Simulation summary

We ran DFT (r2SCAN) on Rb2CuF5 (P4/mmm) and found that its cell volume V is 146.2 Å³ and its number of formula units Z is 1.

When SrSnO2 (P21/m) is calculated with PET-OMAD-S (machine-learned potential), the cell volume V is 160.5 Å³ and the number of formula units Z is 2.